Calculated properties

Ca6NbO8 (space group Fm-3m) by r2SCAN → net magnetic moment 0.00 μB/formula unit
LaEr2Ga (space group P4/mmm) by PBEsol (remark: another spin order may be lower) → net magnetic moment 4.98 μB/formula unit